Cs₂HgTcCl₆ in R-3m, #166 by r2SCAN+rVV10 → maximum sphere-projected spin moment 2.09 Bohr magnetons